ZnMnIrO6 (P-31c) was studied in r2SCAN+U and HSE06, where its largest ω_LO among the polar modes equals 706 cm-1.